Crystal  Space group  Theory  Result
monoclinic Li4ZnCl6  Cc  r²SCAN shifted to the HSE06 gap  long-wavelength refractive index 1.63; ion-clamped dielectric constant 2.66; n(589 nm) 1.65; Δn(λ → ∞) 0.015; 589 nm birefringence 0.016; V_d 48
orthorhombic Tl4CrI6  Cccm  r²SCAN+U+rVV10 shifted to the HSE06 gap  long-wavelength refractive index 2.34; ion-clamped dielectric constant 5.47; n(589 nm) 2.46; Δn(λ → ∞) 0.042; 589 nm birefringence 0.054; direct absorption edge (α = 1 μm⁻¹) 3.28 eV
monoclinic CuHPO3·2H2O  P21/c  r²SCAN+rVV10 shifted to the HSE06 gap  long-wavelength refractive index 1.62; ion-clamped dielectric constant 2.62; n(589 nm) 1.64; Δn(λ → ∞) 0.058; 589 nm birefringence 0.069; V_d 46
trigonal YCrTaO6  P-31c  r²SCAN+U shifted to the HSE06 gap  long-wavelength refractive index 2.15; ion-clamped dielectric constant 4.63; n(589 nm) 2.28; Δn(λ → ∞) 0.112; 589 nm birefringence 0.111; direct absorption edge (α = 1 μm⁻¹) 2.44 eV
Ag3TaBr2Cl6  C2/m  r²SCAN+rVV10 shifted to the HSE06 gap  long-wavelength refractive index 2.22; ion-clamped dielectric constant 4.91; n(589 nm) 2.62; Δn(λ → ∞) 0.219; 589 nm birefringence 0.622; direct absorption edge (α = 1 μm⁻¹) 2.25 eV
monoclinic Ba2CdWO6  C2/m  r²SCAN shifted to the HSE06 gap  long-wavelength refractive index 2.09; ion-clamped dielectric constant 4.39; n(589 nm) 2.15; Δn(λ → ∞) 0.007; 589 nm birefringence 0.008; V_d 29
rhombohedral TlBa2ReO6  R-3  r²SCAN shifted to the HSE06 gap  long-wavelength refractive index 2.39; ion-clamped dielectric constant 5.71; n(589 nm) 2.70; Δn(λ → ∞) 0.004; 589 nm birefringence 0.016; direct absorption edge (α = 1 μm⁻¹) 2.29 eV
cubic Bi3Al5O12  Ia-3d  r²SCAN shifted to the HSE06 gap  long-wavelength refractive index 2.11; ion-clamped dielectric constant 4.43; n(589 nm) 2.16; V_d 27; direct absorption edge (α = 1 μm⁻¹) 4.59 eV; computed absorption onset relative to the band gap 0.23 eV